formula  symmetry  theory  result
Hf2Y  R-3m, No. 166  HISS+SOC  conventional cell volume (hexagonal axes) 232.5 Å³; number of formula units Z 3
HgMnS2  P3m1, No. 156  SevenNet-0 (machine-learned potential)  conventional cell volume (12 atoms) 294.7 Å³
C14H24Si2  C2/m, No. 12  PET-OMAD-S+D3(BJ) (machine-learned potential)  conventional cell volume (80 atoms) 729.6 Å³
RuSiTi  Pnma, No. 62  WC  conventional cell volume (Z = 4) 171.4 Å³; volume per atom 14.28 Å³